[DFT (r2SCAN)] GdYO2Se (P3m1): net magnetic moment = 0.00 μB per formula unit
[hybrid DFT (HSE06)] NaCuSe2 (I-4m2, no. 119): M_tot per f.u. = 0.00 μ_B
[r2SCAN+rVV10] MgZnO2 (P4/mmm): net moment = 0.00 μB/formula unit
[DFT (r2SCAN)] CrPd14Ge (P4/mmm): M_tot per f.u. = 3.07 μ_B
[DFT (r2SCAN)] TiMoSb3 (P-4c2, no. 116): total magnetic moment = 0.00 μB/formula unit
[PBEsol+SOC] Mg2CoPtCu4 (I4/mmm, no. 139) (remark: not the ground state): total spin moment = 0.94 μB/formula unit
[PBE+U] ScCr3ZnO8 (P6_3mc, no. 186) (remark: another spin order may be lower): magnetic moment = 6.99 μB/formula unit
[r2SCAN+D3(BJ)] CuV2F12 (P-1, no. 2): net moment = 1.00 μB/formula unit
[r2SCAN+rVV10] GaSiTe (R-3m, no. 166): total magnetic moment per formula unit = 0.00 μB
[DFT (r2SCAN)] KCa(CO3)F (P-6m2, no. 187): magnetic moment = 0.00 μB per formula unit
[DFT (r2SCAN)] HfNbVTiO8 (Pmmm, no. 47) (remark: another spin order may be lower): total magnetization = 1.81 μB per formula unit
[r2SCAN+rVV10] Ba3Si2As4 (C2/c, no. 15): total magnetic moment = 0.00 μB/formula unit
[r2SCANh] Bi2MoO6 (Pca21): magnetic moment = 0.00 μB per formula unit
[DFT (r2SCAN)] SrTeO3 (P21/c): total spin moment per formula unit = 0.00 μB
[DFT (r2SCAN)] Gd12Ga6Al10Hf3O48 (R-3, no. 148) (remark: the magnetic order is undecided): magnetic moment per formula unit = 0.00 μB
[r2SCAN+rVV10] ZnTiNb2O8 (P2, no. 3): magnetic moment = 0.00 μB/formula unit
[DFT (PBE)] VNiSi (F-43m) (remark: another spin order may be lower): total spin moment per formula unit = 0.91 μB
[DFT (r2SCAN)] Zr4Ni3Rh (Amm2): total magnetization = 0.00 μB per formula unit
[DFT (PBEsol)] UWB4 (Cmmm, no. 65) (remark: doubtful; other calculations of this phase find no net moment): total magnetic moment = 0.65 μB/formula unit
[DFT (r2SCAN)] beta-K2SO4-type Ba2SiO4: total magnetic moment per formula unit = 0.00 μB
[r2SCAN+rVV10] YTh2Se4 (C2/m, no. 12): total spin moment per formula unit = 0.00 μB
[DFT (r2SCAN)] Y2ReAl3 (P6_3/mmc, no. 194): net magnetic moment = 0.00 μB/formula unit
[r2SCAN+rVV10] CsAuHfSe2S (Cmcm): magnetic moment = 0.00 μB per formula unit
[r2SCAN+rVV10] AgSc2O2(PO4) (Pna2_1, no. 33): magnetic moment = 0.00 μB per formula unit
[hybrid DFT (HSE06)] LiVSi2O6 (C2/c) (remark: other calculations of this phase find no net moment): total spin moment = 2.0 μB per formula unit
[DFT (r2SCAN)] HoCr6Ge4 (C2, no. 5) (remark: 4f moments left out; the magnetic order is undecided): total magnetic moment per formula unit = 0.00 μB
[DFT (r2SCAN)] HfZr2SnO8 (P2, no. 3): net magnetic moment = 0.00 μB/formula unit
[r2SCAN+rVV10] NaBiFe2O5 (P4/mmm, no. 123): total magnetic moment per formula unit = 0.00 μB
[DFT (r2SCAN)] Hf4Zr3N8 (C2/m, no. 12): total magnetic moment per formula unit = 0.00 μB
[PBE+U] GdYNi10 (Pmmm) (remark: another spin order may be lower): net magnetic moment = 3.85 μB/formula unit
[r2SCAN+rVV10] La4SnP2 (I-42d): total spin moment = 0.26 μB/formula unit
[DFT (LDA)] BaCaRu3O10 (Cm, no. 8): magnetic moment per formula unit = 0.00 μB